First-principles data

Q: What does r2SCAN+U+rVV10 give for Tl2V3Br8 (C2/m)?
A: The hole mass along the b-axis is 3.7 m_0 and the hole effective mass along the a axis is 12 m_0.

Task: estimate the r2SCAN+rVV10 result for BaSe2 (I4/mmm, no. 139).
Answer: valence-band hole effective mass within the ab plane 0.96 m_0 and hole effective mass along [001] 0.83 m_0

Task: estimate the r²SCAN result for Pb7TeO13 (R3m, no. 160).
Answer: valence-band hole effective mass within the ab plane 2.4 m_0

Q: What does r²SCAN give for LiScC2O6 (R-3, no. 148)?
A: The valence-band hole effective mass within the ab plane is 2.0 m_0 and the hole effective mass along [001] is 9.5 m_0.

Task: estimate the r2SCAN+rVV10 result for RaCa2As2 (P-3m1).
Answer: valence-band hole effective mass within the ab plane 1.6 m_0 and hole effective mass along [001] 5.8 m_0

Q: What does r²SCAN give for Ba3GeO5 (P4/ncc, no. 130)?
A: The valence-band hole effective mass within the ab plane is 1.0 m_0.

Q: What does r2SCAN+rVV10 give for C5H7O2Tl (Iba2, no. 45)?
A: The hole effective mass along [001] is 6.1 m_0, the hole effective mass along the a axis is 7.4 m_0 and the hole mass along the b-axis is 30 m_0.

Task: estimate the r²SCAN result for Rb4KAg3F12 (I4/mmm).
Answer: valence-band hole effective mass within the ab plane 1.5 m_0 and hole effective mass along [001] 8.9 m_0